Simulation summary

Calculations on Rb3GeF7 [R-3m] with r2SCAN yield a unit cell volume (hexagonal axes, 33 atoms) of 605.9 Å³. With PET-MAD-S 1.6 (machine-learned potential), we obtain for orthorhombic AuCu$_{2}$Al [Pmmm] a unit cell volume of 54.90 Å³ and a number of atoms in the cell of 4. Calculations on monoclinic CsCu$_{2}$AuF$_{8}$ [C2/m] with r2SCAN yield a unit cell volume of 360.5 Å³, a number of formula units Z of 2 and a volume per atom of 15.02 Å³. Calculations on orthorhombic Zr$_{3}$NbN$_{4}$ [Imma] with PBE yield a unit cell volume (32 atoms) of 377.4 Å³. Calculations on Mo5WFe2S8 [P1] with MACE-MPA-0 (machine-learned potential) yield a unit cell volume (16 atoms) of 275.0 Å³. With r2SCAN, we obtain for orthorhombic MnMoN$_{2}$ [Pbcm] a unit cell volume of 160.8 Å³ and a number of atoms in the cell of 16. Calculations on TiNb2CN2 [P-6m2] with PBEsol yield a unit cell volume (6 atoms) of 63.02 Å³. With r²SCAN+rVV10, we obtain for CSe2 [Cmce] a unit cell volume (Z = 4) of 339.1 Å³. With r2SCAN, we obtain for La2Rh3GaGe4 [P-4m2] a unit cell volume of 190.1 Å³ and a number of atoms in the cell of 10. With r²SCAN+SOC, we obtain for rhombohedral Y$_{2}$AgC [R$\bar{3}$m] a unit cell volume (hexagonal axes, 12 atoms) of 252.7 Å³. Calculations on LiAsTe2 [C2/c] with r²SCAN+rVV10 yield a unit cell volume (Z = 4) of 424.2 Å³ and a volume per atom of 26.51 Å³. Calculations on monoclinic TiPt$_{2}$Ge$_{3}$ [Pm] with PET-OMat-S (machine-learned potential) yield a unit cell volume of 104.2 Å³ and a number of formula units Z of 1. Calculations on cubic CaHfPb$_{2}$O$_{6}$ [F$\bar{4}$3m] with MACE-MPA-0 (machine-learned potential) yield a unit cell volume of 588.3 Å³, a number of atoms in the cell of 40 and a volume per atom of 14.71 Å³. Calculations on K8Au4P2BiSb [Imm2] with HSE06 yield a unit cell volume (Z = 2) of 1035 Å³ and a volume per atom of 32.34 Å³. With PBEsol, we obtain for stishovite (SiO$_{2}$) [P4$_{2}$/mnm] a unit cell volume of 47.12 Å³ and a number of formula units Z of 2. Calculations on hexagonal HfTaPd$_{6}$ [P6$_{3}$/mmc] with r2SCAN yield a unit cell volume (16 atoms) of 247.8 Å³. With rigid-ion Morse (force field), we obtain for rock-salt BaO a unit cell volume of 166.5 Å³, a number of atoms in the cell of 8 and a volume per atom of 20.81 Å³. With r²SCAN+U, we obtain for triclinic Au$_{11}$V$_{6}$O$_{26}$ [P$\bar{1}$] a unit cell volume of 628.2 Å³ and a number of formula units Z of 1. Calculations on PbBiO2Cl [Cmcm] with revTPSS yield a unit cell volume of 390.8 Å³ and a number of atoms in the cell of 20. With PET-OMAD-S (machine-learned potential), we obtain for hexagonal RbBeP [P6$_{3}$/mmc] a unit cell volume (6 atoms) of 130.3 Å³. With PBE, we obtain for LiAuSe2 [C2/c] a unit cell volume (16 atoms) of 346.9 Å³. Calculations on GeSiO4 [Pnc2] with PET-MAD-S 1.6 (machine-learned potential) yield a unit cell volume of 100.6 Å³ and a number of formula units Z of 2. Calculations on cubic NaIn$_{5}$Se$_{4}$S$_{4}$ [F$\bar{4}$3m] with r²SCAN+rVV10 yield a unit cell volume of 1392 Å³, a number of atoms in the cell of 56 and a volume per atom of 24.85 Å³. Calculations on triclinic LiMgMnIn$_{13}$GaAs$_{16}$ [P1] with r²SCAN+rVV10 yield a unit cell volume of 881.4 Å³ and a number of formula units Z of 1.